According to r²SCAN shifted to the HSE06 gap, K<sub>5</sub>CmO<sub>5</sub> in C2/m, No. 12 has a computed absorption edge offset above E<sub>g</sub> of 0.44 eV, a photon energy at which the direct absorption coefficient reaches 10 μm⁻¹ of 4.22 eV, a direct contribution to the absorption coefficient at 589 nm of 6.0 per μm and a theoretical maximum power conversion efficiency of a 0.5 μm thick solar cell from direct absorption of 15.9 %.

At the PBEsol level, titanium tungsten carbide (Ti<sub>2</sub>WC<sub>2</sub>) in R3m, No. 160 shows an E<sub>form</sub> of -0.69 eV/atom.

At the r2SCAN level, La4Os6O19 in I23 shows a cohesive energy including spin-orbit coupling of 6.11 eV/atom.

According to r2SCAN, Si on Hf's site next to Ta on Hf's site in HfZrO4 in Pc (an ordered alloy) (remark: some electrons of Si_Hf–Ta_Hf(-2) may be the host's own; some electrons of Si_Hf–Ta_Hf(-4) may be the host's own; Si_Hf–Ta_Hf(-4) may not be converged) has a transition level ε(2-/4-) measured from the VBM of 4.49 eV.

According to r2SCAN, Ta<sub>4</sub>Ga<sub>3</sub>Al intermetallic in Pmm2, No. 25 has a lattice constant a of 3.470 Å, a b of 3.766 Å, a c-axis length of 9.940 Å, a mass per unit volume of 12.27 g/cm3, a mean distance to the closest neighbouring atom of 2.525 Å and a minimum first-shell distance around Ga of 2.420 Å.

At the r²SCAN+rVV10 level, Nb<sub>21</sub>S<sub>8</sub>(110) [I4/m]/SrH<sub>2</sub>(001) [Pnma] (remark: this method failed a lab check: work of separation) shows a separation work of 1.60 J/m^2.

At the GW (G₀W₀@HSE06) level, palladium sulfide (Pd<sub>2</sub>S<sub>3</sub>) in Pmmn, No. 59 shows a computed minimum vertical gap between the valence and conduction bands of 1.33 eV, a quasiparticle weight at the valence band maximum of 0.76, a quasiparticle residue at the bottom of the conduction band of 0.76, a computed band gap including spin-orbit coupling of 1.14 eV and a computed lowest direct bandgap including spin-orbit interaction of 1.32 eV.

According to r2SCAN, MnCo3H4 in Pm-3m has a magnetic polarization J of 1.58 T and an electron spin polarisation at ε<sub>F</sub> of 0.0 %.